Crystal, Space group, Functional, Convex hull distance ΔE_hull [meV atom⁻¹], Cohesive energy of the solid [eV atom⁻¹], N(E_F) [per eV per atom], Bare Sommerfeld coefficient [mJ/(mol K²)], Density ρ [g/cm^3], Formation energy with SOC [eV atom⁻¹]
Co2Ni6Ir, C2/m, r2SCAN, 22, 4.94, 0.86, 18.36, 11, 0.004